First-principles data

Within r2SCAN meta-GGA, Zr<sub>6</sub>CO<sub>2</sub>N<sub>3</sub> (C2/m) is found to have a closest Zr–N contact distance of 2.23 Å, a closest Zr–C contact distance of 2.28 Å and a closest Zr–O contact distance of 2.36 Å.